Computed values

Calculations on ZrHgO3 [C2/m] with r2SCAN+D4 yield a volume of the conventional unit cell (20 atoms) of 322.4 Å³.